Calculated properties

We ran r2SCAN with HSE06 band edges on the interface between crystalline RhW and a-Al2O3, interfacial oxygen 7 nm⁻² (remark: a learned potential made the glass; doubtful) and found that its E_F − E_v at the interface is 3.07 eV.
When BeGeAs2 in I-42d (at a temperature of 300 K) is calculated with DFT-r2SCAN, the lattice thermal conductivity along the a axis is 46 W/m-K, the lattice thermal conductivity κ_l in the b direction is 46 W/m-K and the lattice thermal conductivity along [001] is 45 W/m-K.
When Zr3Cu4Al2 in C2/m is calculated with DFT-r2SCAN, the zz component of the Al electric-field-gradient tensor in its principal axis system is 2.39 ×10²¹ V/m², the Al quadrupolar asymmetry parameter η_Q is 0.32, the magnitude of the Al quadrupole coupling constant is 8.48 MHz and the highest Al NQR frequency is 2.49 MHz.
We ran BLYP+D3(BJ) on the (111) surface of Cs2PoI6 in Fm-3m (13.5 Å film) and found that its surface ionisation energy is 5.22 eV.
When Y2RuAgC in P4/mmm is calculated with HSEsol, the average DOS within approximately ±0.4 eV of the Fermi level is 0.366 states/eV per atom.
We ran r2SCAN+rVV10 with HSE06 band edges on a vertical MoxW1−xSe2 (x = 0.75)/WTeSe heterostructure of monolayers (remark: this method failed a lab check: barrier for holes) and found that its valence band offset E_v(WTeSe) − E_v(Mo0.75W0.25Se2) is 0.136 eV.
When TlHg3TiTa3O14 in R-3m is calculated with r2SCAN+rVV10, the atomic volume is 12.7 Å³/atom.
When Y2I3 in C2/m is calculated with r2SCAN+rVV10, the rigidity modulus is 9.8 GPa, the E-modulus is 24.5 GPa, the Poisson ratio is 0.25, the mass density is 4.79 g/cm^3, the hydrostatic bulk modulus is 15.1 GPa and the universal anisotropy index (5G_V/G_R + K_V/K_R − 6) is 1.2.
When Li5AmO6 in C2/m is calculated with DFT-r2SCAN, the conduction-band density-of-states effective mass is 2.1 m₀, the effective density of states in the conduction band at 300 K is 7.4e+19 per cm³, the energy of the next same-spin conduction band above the lowest conduction band is 0.27 eV, the energy separation to the opposite-spin conduction band minimum is 1.17 eV, the hole effective mass m_h* is 4.6 m₀ and the m*_DOS,h is 3.2 m₀.
We ran r2SCAN with HSE06 band edges on a vacancy on the Ge sublattice (V_Ge) in Ge(SeO3)2 in P21/c and found that its unpaired electron number in the q = -3 state is 1 and its unpaired electron number in the q = -4 state is 0.00.
We ran r2SCAN+rVV10 with HSE06 band edges on a Sn (110) (I41/amd) contact on HfS2 (0001) (P-3m1) (remark: this method failed a lab check: a barrier's change between two metals on one substrate) and found that its E_c − E_F at the interface is 0.27 eV and its E_F − E_v at the interface is 1.58 eV.
We ran BEEF-vdW on LiLuF4 in I41/a and found that its ΔE_f is -3.83 eV per atom.